According to r²SCAN, Cu₃In (space group No. 194) has a unit cell volume of 110.6 Å³, a number of atoms in the cell of 8 and a volume per atom of 13.82 Å³.
According to BEEF-vdW, Au₂CdSiTe₄ (space group No. 121) has a unit cell volume of 523.2 Å³ and a number of atoms in the cell of 16.
According to GGA-PBE, Mg₂OTe (space group No. 33) has a unit cell volume of 323.8 Å³, a number of formula units Z of 4 and a volume per atom of 20.24 Å³.
At the HSE level, Co₂In₃Y₃ (space group No. 189) shows a unit cell volume of 173.2 Å³ and a number of formula units Z of 1.
At the r²SCAN level, As₂GaIn₃P₂ (space group No. 42) shows a unit cell volume of 818.1 Å³ and a number of formula units Z of 4.
According to r2SCAN+U, Ba2U2O7 (space group Imma) has a unit cell volume (44 atoms) of 763.4 Å³.
At the DFT-LDA level, ZrSn2Te6 (space group R-3) shows a unit cell volume (hexagonal axes) of 818.7 Å³ and a number of formula units Z of 3.
According to MACE-MPA-0 (machine-learned potential), NiPdRh₄S₈ (space group No. 216) has a unit cell volume of 956.1 Å³, a number of formula units Z of 4 and a volume per atom of 17.07 Å³.
According to r²SCAN, O₂Si (space group No. 4) has a unit cell volume of 292.3 Å³, a number of formula units Z of 6 and a volume per atom of 16.24 Å³.
According to r²SCAN, Pd₃Se₅W (space group No. 146) has a unit cell volume (hexagonal axes, 27 atoms) of 518.2 Å³ and a volume per atom of 19.19 Å³.
At the r²SCAN level, Al₂PSb (space group No. 6) shows a unit cell volume of 295.1 Å³, a number of formula units Z of 3 and a volume per atom of 24.59 Å³.
At the r²SCAN level, MgGeZn2O4 (space group I-42m) shows a unit cell volume (Z = 2) of 204.8 Å³ and a volume per atom of 12.80 Å³.
According to r²SCAN, S₂SnSr (space group No. 14) has a unit cell volume of 426.8 Å³, a number of atoms in the cell of 16 and a volume per atom of 26.67 Å³.
At the PET-OMAD-S (machine-learned potential) level, AgZrZn2 (space group Amm2) shows a unit cell volume (8 atoms) of 131.9 Å³.
According to MACE-MPA-0 (machine-learned potential), Sr2HfPtO6 (space group Fm-3m) has a unit cell volume of 537.1 Å³ and a number of formula units Z of 4.
At the r²SCAN level, In2AsSe (space group P4/mmm) shows a unit cell volume (4 atoms) of 94.92 Å³ and a volume per atom of 23.73 Å³.
At the r²SCAN level, C₃N₂Zr₅ (space group No. 139) shows a unit cell volume (20 atoms) of 253.4 Å³.
According to HSE12s, AlCaOY₂ (space group No. 123) has a unit cell volume (Z = 1) of 106.1 Å³.
According to r2SCAN+U, KPdCrF6 (space group C2) has a unit cell volume (36 atoms) of 575.6 Å³ and a volume per atom of 15.99 Å³.
According to r²SCAN, HBO2 (space group C2) has a unit cell volume (Z = 4) of 115.2 Å³ and a volume per atom of 7.200 Å³.
At the r2SCAN+U level, O₄TiV (space group No. 20) shows a unit cell volume of 269.8 Å³ and a number of formula units Z of 4.
According to MS2, Au₃PS₄ (space group No. 215) has a unit cell volume (Z = 1) of 170.6 Å³ and a volume per atom of 21.32 Å³.
At the PET-MAD-S 1.6 (machine-learned potential) level, ordered TlBr₀.₅Cl₀.₅ (space group No. 123) shows a unit cell volume of 121.3 Å³, a number of atoms in the cell of 4 and a volume per atom of 30.33 Å³.
According to r2SCAN0, Mn₃O₈Ta₂ (space group No. 88) has a unit cell volume of 1228 Å³, a number of formula units Z of 8 and a volume per atom of 11.81 Å³.
According to HISS, ordered Hf₃Zr₀.₅Ti₀.₅N (space group No. 225) has a unit cell volume of 721.7 Å³ and a number of atoms in the cell of 40.
At the r²SCAN level, ScRh4In3 (space group R-3m) shows a unit cell volume (hexagonal axes) of 393.5 Å³ and a number of formula units Z of 3.
According to GGA-PBEsol, InTe (space group No. 71) has a unit cell volume (Z = 4) of 232.3 Å³.
At the r²SCAN level, Au₇Nb (space group No. 47) shows a unit cell volume (8 atoms) of 141.5 Å³ and a volume per atom of 17.69 Å³.
At the r2SCAN+SOC level, InLu₂O₆Sn₃ (space group No. 12) shows a unit cell volume of 391.5 Å³ and a number of atoms in the cell of 24.
According to r²SCAN, BaSrZn2SiGa (space group P3m1) has a unit cell volume (6 atoms) of 157.4 Å³ and a volume per atom of 26.23 Å³.
At the GGA-PBE level, ordered Cd₀.₄Zn₀.₆Se₀.₄Te₀.₆ (space group No. 160) shows a unit cell volume (hexagonal axes, 30 atoms) of 889.1 Å³.
At the HISS level, Ag₂Au₄Li₃ (space group No. 12) shows a unit cell volume (18 atoms) of 297.7 Å³.